1. Ba2MgSe3 (space group Pnma): r2SCAN+rVV10 net magnetic moment μ 0.00 μB per atom
2. Sc2Co3Al (space group P63/mmc): r2SCAN theoretical density 5.55 g/cm3
3. Sr4Cu2O7 (space group No. 14), Ni(Cu) defect, Δμ from equilibrium with the host's decomposition products: r2SCAN with HSE06 band edges defect formation energy of the 0 charge state for EF at the valence band edge 0.40 eV
4. Ta2PtSe4S2 (space group C2/m): HSE06 theoretical band-gap energy (incl. SOC) 0.00 eV
5. Sr2InRuO6(31-1) slab (space group No. 12): r2SCAN surface ionization potential (IP) 5.71 eV
6. CsHo(SeO4)2 (space group No. 147): r2SCAN basal-plane hole effective mass 8.1 m0, hole effective mass along the c axis 16 m0
7. BiSbTe2Se, neutral Te(Se) defect (next to 3 Sb) in a sheet, 20-atom host supercell, chemical potentials taken from the elemental phases: PBEsol+D3(BJ) (remark: doubtful: it includes the strain energy of another functional's geometry) formation energy E_f 0.17 eV
8. C17H12Cl4N2O4 (space group No. 2): r2SCAN+rVV10 C 2p PDOS per atom integrated over occupied states 2.6, VBM-referenced center of mass of the occupied C 2p partial DOS -5.04 eV, H 1s PDOS per atom integrated over occupied states 0.6, VBM-referenced center of mass of the occupied H 1s partial DOS -6.68 eV, O 2p PDOS per atom integrated over occupied states 4.7, VBM-referenced center of mass of the occupied O 2p partial DOS -3.66 eV
9. C15H11FO (space group No. 2): r2SCAN+rVV10 F 2p PDOS per atom integrated over occupied states 5.3, VBM-referenced center of mass of the occupied F 2p partial DOS -6.01 eV
10. TiSe (space group P-6m2): HSE06 theoretical bandgap energy 0.00 eV
11. V0.733Nb0.267B (space group Cmcm), random alloy: r2SCAN ΔHf -0.84 eV per atom
12. PbGa2Te4(310) slab (space group No. 97): r2SCAN+rVV10 E_surf 0.34 J m-2